Task: estimate the r²SCAN+U result for rhombohedral FrFe(SeO4)2 in R-3.
Answer: me* 14.00 m0

Q: What does EV93 give for monoclinic Ba4RhAsCl2 in P2/m?
A: The me* is 0.59 m0.